Q: What does r2SCAN+rVV10 with HSE06 band edges give for N substituting for O in Rb2(C6HO4Cl2)2(C6H2O4Cl2)·6H2O (P-1, triclinic) (2i site at (0.11, 0.37, 0.54), in equilibrium with the host's decomposition products) (remark: further charges may be stable)?
A: The formation energy at the VBM for charge state -1 is 2.38 eV.

Q: What does DFT-PBEsol give for NbCu2Pt (P4/mmm)?
A: The C13 is 168.8 GPa, the C33 is 191.7 GPa, the C44 is 19.80 GPa, the free-carrier plasma energy averaged over all directions is 5.331 eV, the basal-plane Drude plasma energy ħω_p is 5.829 eV and the direction-averaged resistivity scaling figure of merit (ρ_0λ) is 6.702 10⁻¹⁶ Ω m².

Task: estimate the r2SCAN+U+rVV10 result for PbMnGeO4 (Pnma, orthorhombic).
Answer: net spin moment 0.0 μB/atom

Task: estimate the DFT-r2SCAN result for MoCo2Rh (Cmcm).
Answer: elastic stiffness C44 104 GPa, elastic stiffness C55 110 GPa and elastic stiffness C66 137 GPa